Calculated properties

rev-vdW-DF2 gives MoTiTe₄ (space group P-6m2) a conventional cell volume of 156.6 Å³, a number of atoms in the cell of 6 and a volume per atom of 26.10 Å³.

GGA-PBEsol gives Na₂Li₂TeSe (space group R3m) a conventional cell volume (hexagonal axes) of 444.8 Å³ and a number of atoms in the cell of 18.